TiRhZn (P4mm, tetragonal) by r²SCAN -> hull distance 83 meV atom⁻¹, cohesive energy per atom 4.45 eV/atom, density of states at the Fermi level 0.28 per eV per atom, Sommerfeld constant without mass enhancement 1.95 mJ/(mol K²), crystal density 8.22 g cm⁻³
Ru5AlSi4 (P4/mmm, tetragonal) by r²SCAN -> hull distance 4 meV atom⁻¹, cohesive energy per atom 6.09 eV/atom, density of states at the Fermi level 0.17 per eV per atom, Sommerfeld constant without mass enhancement 3.9 mJ/(mol K²), crystal density 8.57 g cm⁻³
Ir2Ge5 (C2/c, monoclinic) by r²SCAN -> hull distance 80 meV atom⁻¹, cohesive energy per atom 4.95 eV/atom, density of states at the Fermi level 0.31 per eV per atom, Sommerfeld constant without mass enhancement 5.18 mJ/(mol K²), crystal density 10.5 g cm⁻³, ΔEf with SOC -0.140 eV/atom
BaAu2Sn2 (I4/mmm, tetragonal) by r²SCAN -> hull distance 31 meV atom⁻¹, cohesive energy per atom 3.69 eV/atom, density of states at the Fermi level 0.38 per eV per atom, Sommerfeld constant without mass enhancement 4.50 mJ/(mol K²), crystal density 9.52 g cm⁻³, ΔEf with SOC -0.612 eV/atom
MgFeRu2C (P4/mmm) by r²SCAN -> hull distance 61 meV atom⁻¹, cohesive energy per atom 5.30 eV/atom, density of states at the Fermi level 0.75 per eV per atom, Sommerfeld constant without mass enhancement 8.80 mJ/(mol K²), crystal density 7.75 g cm⁻³
Bi7Ir3O18 (Cm, monoclinic) by r²SCAN -> hull distance 15 meV atom⁻¹, cohesive energy per atom 4.29 eV/atom, density of states at the Fermi level 0.16 per eV per atom, Sommerfeld constant without mass enhancement 10.6 mJ/(mol K²), crystal density 9.90 g cm⁻³, ΔEf with SOC -1.022 eV/atom
ordered Hf0.5Ti0.5B2 (P6/mmm, hexagonal) by r²SCAN -> hull distance 12 meV atom⁻¹, cohesive energy per atom 7.05 eV/atom, density of states at the Fermi level 0.11 per eV per atom, Sommerfeld constant without mass enhancement 0.78 mJ/(mol K²), crystal density 8.11 g cm⁻³, ΔEf with SOC -1.080 eV/atom
Mg2In3 (R-3m, rhombohedral) by r²SCAN -> hull distance 30 meV atom⁻¹, cohesive energy per atom 2.21 eV/atom, density of states at the Fermi level 0.36 per eV per atom, Sommerfeld constant without mass enhancement 4.25 mJ/(mol K²), crystal density 5.47 g cm⁻³
PtNb8S20 (C2/m, monoclinic) by r²SCAN+rVV10 -> hull distance 0.0 meV atom⁻¹, cohesive energy per atom 5.30 eV/atom, density of states at the Fermi level 0.26 per eV per atom, Sommerfeld constant without mass enhancement 17.4 mJ/(mol K²), crystal density 4.56 g cm⁻³, ΔEf with SOC -1.094 eV/atom
Sr2PdSi (Amm2) by r²SCAN -> hull distance 37 meV atom⁻¹, cohesive energy per atom 3.69 eV/atom, density of states at the Fermi level 0.53 per eV per atom, Sommerfeld constant without mass enhancement 4.96 mJ/(mol K²), crystal density 4.50 g cm⁻³
SrZrRh2 (P4/mmm, tetragonal) by r²SCAN -> hull distance 48 meV atom⁻¹, cohesive energy per atom 5.18 eV/atom, density of states at the Fermi level 0.33 per eV per atom, Sommerfeld constant without mass enhancement 3.16 mJ/(mol K²), crystal density 7.87 g cm⁻³
La3YCo2 (C2/m, monoclinic) by r²SCAN -> hull distance 123 meV atom⁻¹, cohesive energy per atom 4.18 eV/atom, density of states at the Fermi level 0.95 per eV per atom, Sommerfeld constant without mass enhancement 13.38 mJ/(mol K²), crystal density 6.02 g cm⁻³
Ca2InGaN2 (P4mm, tetragonal) by r²SCAN -> hull distance 70 meV atom⁻¹, cohesive energy per atom 3.94 eV/atom, density of states at the Fermi level 0.13 per eV per atom, Sommerfeld constant without mass enhancement 1.80 mJ/(mol K²), crystal density 4.76 g cm⁻³
MgHf2Pd9 (P4/mmm, tetragonal) by r²SCAN -> hull distance 0.0 meV atom⁻¹, cohesive energy per atom 5.05 eV/atom, density of states at the Fermi level 0.41 per eV per atom, Sommerfeld constant without mass enhancement 11.6 mJ/(mol K²), crystal density 11.86 g cm⁻³, ΔEf with SOC -0.766 eV/atom
Sr3Cu3Zn (Cmcm, orthorhombic) by r²SCAN -> hull distance 50 meV atom⁻¹, cohesive energy per atom 2.72 eV/atom, density of states at the Fermi level 0.43 per eV per atom, Sommerfeld constant without mass enhancement 7.07 mJ/(mol K²), crystal density 4.94 g cm⁻³
W3Mo4 (I4/mmm, tetragonal) by r²SCAN -> hull distance 6 meV atom⁻¹, cohesive energy per atom 6.63 eV/atom, density of states at the Fermi level 0.52 per eV per atom, Sommerfeld constant without mass enhancement 8.61 mJ/(mol K²), crystal density 14.07 g cm⁻³, ΔEf with SOC 0.008 eV/atom
ZrRhPtGa (I-4m2, tetragonal) by r²SCAN -> hull distance 61 meV atom⁻¹, cohesive energy per atom 5.87 eV/atom, density of states at the Fermi level 0.14 per eV per atom, Sommerfeld constant without mass enhancement 1.32 mJ/(mol K²), crystal density 11.95 g cm⁻³, ΔEf with SOC -0.946 eV/atom
Sr2Zn2Ga (C2/c, monoclinic) by r²SCAN -> hull distance 41 meV atom⁻¹, cohesive energy per atom 2.18 eV/atom, density of states at the Fermi level 0.48 per eV per atom, Sommerfeld constant without mass enhancement 5.70 mJ/(mol K²), crystal density 4.85 g cm⁻³
LaYNiPd (Amm2, orthorhombic) by r²SCAN -> hull distance 41 meV atom⁻¹, cohesive energy per atom 4.77 eV/atom, density of states at the Fermi level 0.66 per eV per atom, Sommerfeld constant without mass enhancement 6.20 mJ/(mol K²), crystal density 7.19 g cm⁻³
Y3Zr4 (P63/m) by r²SCAN -> hull distance 95 meV atom⁻¹, cohesive energy per atom 4.92 eV/atom, density of states at the Fermi level 1.42 per eV per atom, Sommerfeld constant without mass enhancement 23.38 mJ/(mol K²), crystal density 5.55 g cm⁻³
La2RuIr3Ge4 (P-4m2, tetragonal) by r²SCAN -> hull distance 14 meV atom⁻¹, cohesive energy per atom 5.94 eV/atom, density of states at the Fermi level 0.48 per eV per atom, Sommerfeld constant without mass enhancement 11.3 mJ/(mol K²), crystal density 11.07 g cm⁻³, ΔEf with SOC -0.828 eV/atom
V4W2Zn3C3 (C2/c, monoclinic) by r²SCAN -> hull distance 99 meV atom⁻¹, cohesive energy per atom 5.44 eV/atom, density of states at the Fermi level 0.41 per eV per atom, Sommerfeld constant without mass enhancement 11.6 mJ/(mol K²), crystal density 9.10 g cm⁻³, ΔEf with SOC -0.273 eV/atom
NiRhIrPt (P4mm) by r²SCAN -> hull distance 35 meV atom⁻¹, cohesive energy per atom 5.77 eV/atom, density of states at the Fermi level 0.92 per eV per atom, Sommerfeld constant without mass enhancement 8.68 mJ/(mol K²), crystal density 16.9 g cm⁻³, ΔEf with SOC -0.047 eV/atom
Fr3Cu2Cl6 (I4/mmm, tetragonal) by r²SCAN+rVV10 -> hull distance 36 meV atom⁻¹, density of states at the Fermi level 0.13 per eV per atom, Sommerfeld constant without mass enhancement 3.3 mJ/(mol K²), crystal density 5.04 g cm⁻³, ΔEf with SOC -1.576 eV/atom
RhRuO4 (P21/c) by r²SCAN -> hull distance 0.0 meV atom⁻¹, cohesive energy per atom 4.95 eV/atom, density of states at the Fermi level 0.34 per eV per atom, Sommerfeld constant without mass enhancement 4.80 mJ/(mol K²), crystal density 7.13 g cm⁻³
Zr5Sn3B (P63/mcm, hexagonal) by r²SCAN -> hull distance 0.0 meV atom⁻¹, cohesive energy per atom 5.68 eV/atom, density of states at the Fermi level 0.54 per eV per atom, Sommerfeld constant without mass enhancement 11.43 mJ/(mol K²), crystal density 7.40 g cm⁻³, ΔEf with SOC -0.743 eV/atom
Hf2GeAs3 (P-4m2, tetragonal) by r²SCAN -> hull distance 20 meV atom⁻¹, cohesive energy per atom 4.99 eV/atom, density of states at the Fermi level 0.31 per eV per atom, Sommerfeld constant without mass enhancement 4.44 mJ/(mol K²), crystal density 9.74 g cm⁻³, ΔEf with SOC -0.785 eV/atom
La5Ag (Cm, monoclinic) by r²SCAN -> hull distance 23 meV atom⁻¹, cohesive energy per atom 3.83 eV/atom, density of states at the Fermi level 1.11 per eV per atom, Sommerfeld constant without mass enhancement 15.72 mJ/(mol K²), crystal density 6.35 g cm⁻³
Y6PtIn2 (P-62m, hexagonal) by r²SCAN -> hull distance 14 meV atom⁻¹, cohesive energy per atom 4.58 eV/atom, density of states at the Fermi level 0.66 per eV per atom, Sommerfeld constant without mass enhancement 14.04 mJ/(mol K²), crystal density 6.25 g cm⁻³, ΔEf with SOC -0.669 eV/atom
TiVCu4Zn2 (P4/mmm) by r²SCAN -> hull distance 54 meV atom⁻¹, cohesive energy per atom 3.56 eV/atom, density of states at the Fermi level 0.44 per eV per atom, Sommerfeld constant without mass enhancement 8.24 mJ/(mol K²), crystal density 7.81 g cm⁻³
Mn5Si (Amm2) by r²SCAN -> hull distance 44 meV atom⁻¹, cohesive energy per atom 3.61 eV/atom, density of states at the Fermi level 0.51 per eV per atom, Sommerfeld constant without mass enhancement 7.26 mJ/(mol K²), crystal density 6.35 g cm⁻³
CaCoZn (Cm, monoclinic) by r²SCAN -> hull distance 117 meV atom⁻¹, cohesive energy per atom 2.81 eV/atom, density of states at the Fermi level 0.29 per eV per atom, Sommerfeld constant without mass enhancement 2.07 mJ/(mol K²), crystal density 4.84 g cm⁻³